{"compound": "SrPd4B", "space_group": "Pnma, no. 62", "method": "r2SCAN", "compression modulus [GPa]": 116}
{"compound": "GaTeBr", "space_group": "Pnnm, no. 58", "method": "r²SCAN+rVV10", "compression modulus [GPa]": 21}
{"compound": "Ga4SnO8", "space_group": "C2/m", "method": "r2SCAN", "compression modulus [GPa]": 165}
{"compound": "RhSb7Te16F48", "space_group": "P1, no. 1", "method": "r²SCAN+rVV10", "compression modulus [GPa]": 20}
{"compound": "Y2CuS4", "space_group": "P21/c", "method": "r2SCAN", "compression modulus [GPa]": 66}
{"compound": "Zr5FeSb3", "space_group": "P63/mcm, no. 193", "method": "r2SCAN", "compression modulus [GPa]": 119}
{"compound": "NaLi3GeO4", "space_group": "I41/a, no. 88", "method": "r2SCAN", "compression modulus [GPa]": 65}
{"compound": "SrAg2CoF8", "space_group": "P1, no. 1", "method": "r²SCAN+U", "compression modulus [GPa]": 62}
{"compound": "Ho5Re2O12", "space_group": "C2/m, no. 12", "method": "r2SCAN", "compression modulus [GPa]": 186}
{"compound": "Ru2FeGa", "space_group": "Fm-3m, no. 225", "method": "r2SCAN", "compression modulus [GPa]": 236}
{"compound": "YHfNi", "space_group": "P4/nmm, no. 129", "method": "r2SCAN", "compression modulus [GPa]": 91}
{"compound": "MgAl2GeP4", "space_group": "Pmn21", "method": "r2SCAN", "compression modulus [GPa]": 81}
{"compound": "Ni3CuIn2", "space_group": "P3m1, no. 156", "method": "SevenNet-0 (machine-learned potential)", "compression modulus [GPa]": 124}
{"compound": "Ti3Nb3Ge2Si", "space_group": "P-62m", "method": "r2SCAN", "compression modulus [GPa]": 172}
{"compound": "RbCaFe4As4", "space_group": "P4/mmm, no. 123", "method": "r2SCAN", "compression modulus [GPa]": 47}
{"compound": "FePd3O6", "space_group": "Cmmm", "method": "r²SCAN+U", "compression modulus [GPa]": 202}
{"compound": "La4Ni2ZrTiO12", "space_group": "P-1, no. 2", "method": "r²SCAN+U", "compression modulus [GPa]": 162}
{"compound": "NiRuGa2", "space_group": "Fm-3m, no. 225", "method": "r2SCAN", "compression modulus [GPa]": 201}
{"compound": "AgVO3·H2O", "space_group": "Pnma, no. 62", "method": "r²SCAN+rVV10", "compression modulus [GPa]": 29}
{"compound": "TiVGe4", "space_group": "F222", "method": "HSE06", "compression modulus [GPa]": 140}
{"compound": "Na3Nd(BO3)2", "space_group": "P21/c, no. 14", "method": "r2SCAN", "compression modulus [GPa]": 68}
{"compound": "V3Mn2Ru", "space_group": "P4/mmm, no. 123", "method": "r2SCAN", "compression modulus [GPa]": 117}
{"compound": "Zr2O", "space_group": "P-31m, no. 162", "method": "r2SCAN", "compression modulus [GPa]": 170}
{"compound": "Sc2CoNiGa10", "space_group": "P4/mmm, no. 123", "method": "r2SCAN", "compression modulus [GPa]": 103}